Simulation summary

Crystal & Symmetry & Theory & Result \\
\hline
tetragonal EuNi$_2$B$_2$C & I4/mmm & r2SCAN meta-GGA & V$_{zz}$ at the Ni nucleus 2.47 ×10²¹ V/m²; quadrupole asymmetry parameter for nickel 0.01; Ni quadrupolar coupling magnitude 9.69 MHz; Ni NQR frequency ν$_{NQR}$ (highest line) 4.84 MHz; V$_{zz}$ at the B nucleus -1.32 ×10²¹ V/m²; quadrupole asymmetry parameter for boron 0.00 \\
tetragonal SrAg$_2$Zn$_2$ & P4/nmm & r2SCAN meta-GGA & V$_{zz}$ at the Sr nucleus 0.62 ×10²¹ V/m²; quadrupole asymmetry parameter for strontium 0.00; Sr quadrupolar coupling magnitude 4.56 MHz; Sr NQR frequency ν$_{NQR}$ (highest line) 0.760 MHz \\
cubic MnRuBe$_4$ & F$\bar{4}$3m & r2SCAN meta-GGA & V$_{zz}$ at the Mn nucleus 0.00 ×10²¹ V/m²; V$_{zz}$ at the Ru nucleus 0.00 ×10²¹ V/m²; V$_{zz}$ at the Be nucleus -0.06 ×10²¹ V/m²; quadrupole asymmetry parameter for beryllium 0.00; Be quadrupolar coupling magnitude 0.072 MHz; Be NQR frequency ν$_{NQR}$ (highest line) 0.036 MHz \\
monoclinic TlVPS$_5$ & C2/m & r2SCAN meta-GGA & V$_{zz}$ at the Tl nucleus -5.92 ×10²¹ V/m²; quadrupole asymmetry parameter for thallium 0.44; V$_{zz}$ at the V nucleus -5.05 ×10²¹ V/m²; quadrupole asymmetry parameter for vanadium 0.04; V quadrupolar coupling magnitude 6.35 MHz; V NQR frequency ν$_{NQR}$ (highest line) 1.36 MHz \\
hexagonal Ti$_6$Ge$_2$Sb & P$\bar{6}$2m & r2SCAN meta-GGA & V$_{zz}$ at the Ge nucleus 7.86 ×10²¹ V/m²; quadrupole asymmetry parameter for germanium 0.00; Ge quadrupolar coupling magnitude 37.2 MHz; Ge NQR frequency ν$_{NQR}$ (highest line) 6.21 MHz; V$_{zz}$ at the Sb nucleus -6.51 ×10²¹ V/m²; quadrupole asymmetry parameter for antimony 0.00 \\
Y2MgCoO6 & P21/c & r²SCAN+U & V$_{zz}$ at the Co nucleus 14.5 ×10²¹ V/m²; quadrupole asymmetry parameter for cobalt 0.23; Co quadrupolar coupling magnitude 147 MHz; Co NQR frequency ν$_{NQR}$ (highest line) 31.4 MHz \\
monoclinic Na$_2$CdOsO$_6$ & P2$_1$/c & r2SCAN meta-GGA & V$_{zz}$ at the Na nucleus -0.70 ×10²¹ V/m²; quadrupole asymmetry parameter for sodium 0.46; Na quadrupolar coupling magnitude 1.75 MHz; Na NQR frequency ν$_{NQR}$ (highest line) 0.906 MHz; V$_{zz}$ at the Cd nucleus 2.29 ×10²¹ V/m²; quadrupole asymmetry parameter for cadmium 0.92 \\
Cu(IO3)2·2H2O & P21/c & r²SCAN+rVV10 & V$_{zz}$ at the Cu nucleus -17.3 ×10²¹ V/m²; quadrupole asymmetry parameter for copper 0.10; Cu quadrupolar coupling magnitude 92.2 MHz; Cu NQR frequency ν$_{NQR}$ (highest line) 46.2 MHz; V$_{zz}$ at the I nucleus -55.0 ×10²¹ V/m²; quadrupole asymmetry parameter for iodine 0.14 \\
orthorhombic Y$_3$ZnSn$_2$ & Pnma & r2SCAN meta-GGA & V$_{zz}$ at the Zn nucleus -1.70 ×10²¹ V/m²; quadrupole asymmetry parameter for zinc 0.86; Zn quadrupolar coupling magnitude 5.01 MHz; Zn NQR frequency ν$_{NQR}$ (highest line) 1.36 MHz \\
rhombohedral Mg$_4$IrAg$_2$ & R$\bar{3}$m & r2SCAN meta-GGA & V$_{zz}$ at the Ag nucleus -1.95 ×10²¹ V/m²; quadrupole asymmetry parameter for silver 0.00 \\
Y4FeSn & P-1 & r2SCAN meta-GGA & V$_{zz}$ at the Fe nucleus 1.20 ×10²¹ V/m²; quadrupole asymmetry parameter for iron 0.17; V$_{zz}$ at the Sn nucleus 17.4 ×10²¹ V/m²; quadrupole asymmetry parameter for tin 0.23 \\
triclinic C$_{16}$H$_{19}$CrS$_2$ & P$\bar{1}$ & r²SCAN+rVV10 & V$_{zz}$ at the Cr nucleus 2.39 ×10²¹ V/m²; quadrupole asymmetry parameter for chromium 0.67; Cr quadrupolar coupling magnitude 8.66 MHz; Cr NQR frequency ν$_{NQR}$ (highest line) 4.64 MHz \\
CaAg2As2 & I4/mmm & r2SCAN meta-GGA & V$_{zz}$ at the Ca nucleus 0.56 ×10²¹ V/m²; quadrupole asymmetry parameter for calcium 0.00; Ca quadrupolar coupling magnitude 0.553 MHz; Ca NQR frequency ν$_{NQR}$ (highest line) 0.119 MHz; V$_{zz}$ at the Ag nucleus -1.47 ×10²¹ V/m²; quadrupole asymmetry parameter for silver 0.00 \\
triclinic C$_9$H$_{10}$ClNO & P$\bar{1}$ & r²SCAN+rVV10 & V$_{zz}$ at the O nucleus -13.7 ×10²¹ V/m²; quadrupole asymmetry parameter for oxygen 0.66; O quadrupolar coupling magnitude 8.48 MHz; O NQR frequency ν$_{NQR}$ (highest line) 2.38 MHz; V$_{zz}$ at the N nucleus 3.81 ×10²¹ V/m²; quadrupole asymmetry parameter for nitrogen 0.43 \\
hexagonal SrPd$_3$Bi$_3$ & P6$_3$/m & r²SCAN+rVV10 & V$_{zz}$ at the Sr nucleus -0.07 ×10²¹ V/m²; quadrupole asymmetry parameter for strontium 0.00; Sr quadrupolar coupling magnitude 0.552 MHz; Sr NQR frequency ν$_{NQR}$ (highest line) 0.092 MHz; V$_{zz}$ at the Pd nucleus 8.25 ×10²¹ V/m²; quadrupole asymmetry parameter for palladium 0.66 \\
tetragonal MgTaRhIr & I$\bar{4}$m2 & r2SCAN meta-GGA & V$_{zz}$ at the Mg nucleus 0.11 ×10²¹ V/m²; quadrupole asymmetry parameter for magnesium 0.00; Mg quadrupolar coupling magnitude 0.522 MHz; Mg NQR frequency ν$_{NQR}$ (highest line) 0.157 MHz; quadrupole asymmetry parameter for tantalum 0.00 \\
Li2MgRuO4 & P2/m & r2SCAN meta-GGA & V$_{zz}$ at the Mg nucleus 0.44 ×10²¹ V/m²; quadrupole asymmetry parameter for magnesium 0.12; Mg quadrupolar coupling magnitude 2.10 MHz; Mg NQR frequency ν$_{NQR}$ (highest line) 0.627 MHz; V$_{zz}$ at the Ru nucleus 10.1 ×10²¹ V/m²; quadrupole asymmetry parameter for ruthenium 0.13 \\
hexagonal HfNiPdAl & P6$_3$mc & r2SCAN meta-GGA & V$_{zz}$ at the Al nucleus 3.90 ×10²¹ V/m²; quadrupole asymmetry parameter for aluminum 0.00; Al quadrupolar coupling magnitude 13.8 MHz; Al NQR frequency ν$_{NQR}$ (highest line) 4.15 MHz \\
ErFe2B2 & I4/mmm & r2SCAN meta-GGA & V$_{zz}$ at the Fe nucleus -1.43 ×10²¹ V/m²; quadrupole asymmetry parameter for iron 0.00; V$_{zz}$ at the B nucleus 0.36 ×10²¹ V/m²; quadrupole asymmetry parameter for boron 0.00; B quadrupolar coupling magnitude 0.354 MHz; B NQR frequency ν$_{NQR}$ (highest line) 0.177 MHz \\
orthorhombic La$_3$GaSe$_6$ & Cmc2$_1$ & r²SCAN+rVV10 & V$_{zz}$ at the Ga nucleus 2.02 ×10²¹ V/m²; quadrupole asymmetry parameter for gallium 0.52; Ga quadrupolar coupling magnitude 8.37 MHz; Ga NQR frequency ν$_{NQR}$ (highest line) 4.36 MHz \\
rhombohedral Y$_4$Rh$_2$Pt & R$\bar{3}$m & r2SCAN meta-GGA & V$_{zz}$ at the Rh nucleus -2.23 ×10²¹ V/m²; quadrupole asymmetry parameter for rhodium 0.00 \\
SrCu2P4 & I4/mmm & r2SCAN meta-GGA & V$_{zz}$ at the Sr nucleus -4.27 ×10²¹ V/m²; quadrupole asymmetry parameter for strontium 0.00; Sr quadrupolar coupling magnitude 31.5 MHz; Sr NQR frequency ν$_{NQR}$ (highest line) 5.25 MHz; V$_{zz}$ at the Cu nucleus 1.57 ×10²¹ V/m²; quadrupole asymmetry parameter for copper 0.00 \\
monoclinic Y$_6$SnP$_2$Te$_3$ & C2/m & r²SCAN+rVV10 & V$_{zz}$ at the Sn nucleus 1.27 ×10²¹ V/m²; quadrupole asymmetry parameter for tin 0.86; V$_{zz}$ at the P nucleus -0.60 ×10²¹ V/m²; quadrupole asymmetry parameter for phosphorus 0.29 \\
monoclinic Tl$_3$Ac$_2$BiS$_6$ & C2/m & r²SCAN+rVV10 & V$_{zz}$ at the Bi nucleus -5.45 ×10²¹ V/m²; quadrupole asymmetry parameter for bismuth 0.77; Bi quadrupolar coupling magnitude 55.6 MHz; Bi NQR frequency ν$_{NQR}$ (highest line) 8.81 MHz; V$_{zz}$ at the Ac nucleus 15.1 ×10²¹ V/m²; quadrupole asymmetry parameter for actinium 0.14 \\
cubic Zr$_7$Sn & Fm$\bar{3}$m & r2SCAN meta-GGA & V$_{zz}$ at the Sn nucleus 0.00 ×10²¹ V/m² \\
monoclinic AgSbTe & C2/m & r²SCAN+rVV10 & V$_{zz}$ at the Ag nucleus -8.79 ×10²¹ V/m²; quadrupole asymmetry parameter for silver 0.05; V$_{zz}$ at the Sb nucleus -30.2 ×10²¹ V/m²; quadrupole asymmetry parameter for antimony 0.03; Sb quadrupolar coupling magnitude 396 MHz; Sb NQR frequency ν$_{NQR}$ (highest line) 119 MHz \\
monoclinic CaAl$_2$Si$_6$O$_{16}$·5H$_2$O & P2$_1$ & r2SCAN meta-GGA & V$_{zz}$ at the Ca nucleus 1.56 ×10²¹ V/m²; quadrupole asymmetry parameter for calcium 0.82; Ca quadrupolar coupling magnitude 1.54 MHz; Ca NQR frequency ν$_{NQR}$ (highest line) 0.307 MHz \\
orthorhombic Ag$_2$SbSe$_3$ & Cmc2$_1$ & r²SCAN+rVV10 & V$_{zz}$ at the Ag nucleus 5.29 ×10²¹ V/m²; quadrupole asymmetry parameter for silver 0.53; V$_{zz}$ at the Sb nucleus -12.1 ×10²¹ V/m²; quadrupole asymmetry parameter for antimony 0.08; Sb quadrupolar coupling magnitude 159 MHz; Sb NQR frequency ν$_{NQR}$ (highest line) 47.6 MHz \\
triclinic NiPdTe$_2$ & P$\bar{1}$ & r2SCAN meta-GGA & V$_{zz}$ at the Ni nucleus -4.34 ×10²¹ V/m²; quadrupole asymmetry parameter for nickel 0.56; Ni quadrupolar coupling magnitude 17.0 MHz; Ni NQR frequency ν$_{NQR}$ (highest line) 8.93 MHz \\
Ti3Mn4Al & P4/mmm & r2SCAN meta-GGA & V$_{zz}$ at the Al nucleus -1.41 ×10²¹ V/m²; quadrupole asymmetry parameter for aluminum 0.00; Al quadrupolar coupling magnitude 5.00 MHz; Al NQR frequency ν$_{NQR}$ (highest line) 1.50 MHz \\
orthorhombic MoCoIr$_2$ & Cmcm & r2SCAN meta-GGA & V$_{zz}$ at the Mo nucleus -2.88 ×10²¹ V/m²; Mo quadrupolar coupling magnitude 1.53 MHz; Mo NQR frequency ν$_{NQR}$ (highest line) 0.449 MHz; V$_{zz}$ at the Co nucleus -1.78 ×10²¹ V/m²; quadrupole asymmetry parameter for cobalt 0.51 \\
orthorhombic FrGdMnSe$_3$ & Cmcm & r²SCAN+rVV10 & V$_{zz}$ at the Mn nucleus -3.46 ×10²¹ V/m²; quadrupole asymmetry parameter for manganese 0.28; Mn quadrupolar coupling magnitude 27.6 MHz; Mn NQR frequency ν$_{NQR}$ (highest line) 8.15 MHz \\